Calculated properties

formula & space group & functional & result \\
\hline
delafossite CuRhO₂ & R3̄m & r²SCAN & Cu phonon band center 165 cm-1; Rh phonon band center 260 cm-1; O phonon band center 531 cm-1 \\
Sr₄PBr₅ & C2/m & r2SCAN+rVV10 & Sr phonon band center 114 cm-1; P phonon band center 225 cm-1; Br phonon band center 89 cm-1 \\
MnPd₇ & Fm3̄m & r²SCAN & Mn phonon band center 162 cm-1; Pd phonon band center 143 cm-1 \\
Dy2Fe2Si2C & C2/m & r²SCAN & Dy phonon band center 115 cm-1; Fe phonon band center 251 cm-1; Si phonon band center 301 cm-1; C phonon band center 555 cm-1 \\
GaN & P42/mnm & r²SCAN & Ga phonon band center 241 cm-1; N phonon band center 591 cm-1 \\
CuZnCoF6 & C2/c & r2SCAN+U & Cu phonon band center 203 cm-1; Zn phonon band center 186 cm-1; Co phonon band center 220 cm-1; F phonon band center 294 cm-1 \\
Ba₆Te₃Se₂S & C2/m & r2SCAN+rVV10 & Ba phonon band center 84 cm-1; Te phonon band center 87 cm-1; Se phonon band center 106 cm-1; S phonon band center 156 cm-1 \\
Hf₂TiC₃ & P3̄m1 & r²SCAN & Hf phonon band center 165 cm-1; Ti phonon band center 273 cm-1; C phonon band center 568 cm-1 \\
Cu2InGaS4 & I-4 & r²SCAN & Cu phonon band center 112 cm-1; In phonon band center 125 cm-1; Ga phonon band center 178 cm-1; S phonon band center 274 cm-1 \\
Zn2MnSbO6 & P1 & r2SCAN+U & Zn phonon band center 176 cm-1; Mn phonon band center 272 cm-1; Sb phonon band center 237 cm-1; O phonon band center 448 cm-1 \\
TiRhAs & Pnma & r²SCAN & mean phonon frequency 191 cm-1; first-moment Debye temperature 367 K; largest gap in the phonon spectrum 0 cm-1; E_ZPE 35.5 meV per atom; heat capacity per unit mass at constant volume and 298 K 0.307 J/(g K) \\
AuScSnS₃ & Cmcm & r²SCAN & Au phonon band center 72 cm-1; Sc phonon band center 188 cm-1; Sn phonon band center 87 cm-1; S phonon band center 236 cm-1 \\
potassium trifluoroargentate(II) & Pnma & r²SCAN & mean phonon frequency 186 cm-1; first-moment Debye temperature 357 K; largest gap in the phonon spectrum 7 cm-1; E_ZPE 34.6 meV per atom; heat capacity per unit mass at constant volume and 298 K 0.562 J/(g K) \\
HfNbO₄ & I4₁md & r²SCAN & Hf phonon band center 146 cm-1; Nb phonon band center 208 cm-1; O phonon band center 409 cm-1 \\
GaSb₃(PO₄)₆ & R3 & r²SCAN & Ga phonon band center 236 cm-1; Sb phonon band center 247 cm-1; P phonon band center 656 cm-1; O phonon band center 525 cm-1 \\
ZnMnAl₄Se₈ & C2 & r²SCAN & Zn phonon band center 138 cm-1; Mn phonon band center 164 cm-1; Al phonon band center 312 cm-1; Se phonon band center 148 cm-1 \\
Ca2ZrTiSi2O10 & P-1 & r²SCAN & Ca phonon band center 201 cm-1; Zr phonon band center 226 cm-1; Ti phonon band center 310 cm-1; Si phonon band center 580 cm-1; O phonon band center 472 cm-1 \\
Ba4MnSn3O12 & Im-3m & r2SCAN+U & Ba phonon band center 117 cm-1; Mn phonon band center 288 cm-1; Sn phonon band center 218 cm-1; O phonon band center 376 cm-1 \\
zinc metaarsenite & P2₁/c & r2SCAN+rVV10 & Zn phonon band center 181 cm-1; As phonon band center 236 cm-1; O phonon band center 445 cm-1 \\
tetragonal Nd₂MoO₆ & I4₁/acd & r²SCAN & Nd phonon band center 143 cm-1; Mo phonon band center 277 cm-1; O phonon band center 425 cm-1 \\
BaCa2RhO5 & Immm & r²SCAN & Ba phonon band center 97 cm-1; Ca phonon band center 226 cm-1; Rh phonon band center 264 cm-1; O phonon band center 374 cm-1 \\
KAgTe & P6₃/mmc & r2SCAN+rVV10 & K phonon band center 111 cm-1; Ag phonon band center 82 cm-1; Te phonon band center 94 cm-1 \\
BeGeN₂ & Pna2₁ & r²SCAN & Be phonon band center 617 cm-1; Ge phonon band center 293 cm-1; N phonon band center 635 cm-1 \\
Lu₂ZnO₄ & C2/m & r²SCAN & Lu phonon band center 141 cm-1; Zn phonon band center 178 cm-1; O phonon band center 426 cm-1 \\
Y₃Ga₃Cr₂O₁₂ & Ia3̄d & r2SCAN+U & Y phonon band center 185 cm-1; Ga phonon band center 259 cm-1; Cr phonon band center 321 cm-1; O phonon band center 463 cm-1 \\
CrW₂Se₂S₄ & R3m & r2SCAN+rVV10 & Cr phonon band center 263 cm-1; W phonon band center 173 cm-1; Se phonon band center 167 cm-1; S phonon band center 334 cm-1 \\
strontium arsenide & Pnma & r2SCAN+rVV10 & Sr phonon band center 109 cm-1; As phonon band center 123 cm-1 \\
telluronevskite (Bi3TeSe2) & P-3m1 & r2SCAN+rVV10 & Bi phonon band center 72 cm-1; Te phonon band center 96 cm-1; Se phonon band center 114 cm-1 \\
Mn₂RuSi & F4̄3m & r²SCAN & Mn phonon band center 217 cm-1; Ru phonon band center 152 cm-1; Si phonon band center 272 cm-1 \\
Ca2AlNbO6 & P21/c & r²SCAN & Ca phonon band center 207 cm-1; Al phonon band center 404 cm-1; Nb phonon band center 269 cm-1; O phonon band center 442 cm-1 \\
FeP₃O₁₁ & C2/c & r2SCAN+U & Fe phonon band center 251 cm-1; P phonon band center 630 cm-1; O phonon band center 520 cm-1 \\
Zn(OH)2 & P212121 & r²SCAN & Zn phonon band center 178 cm-1; O phonon band center 427 cm-1; H phonon band center 1697 cm-1 \\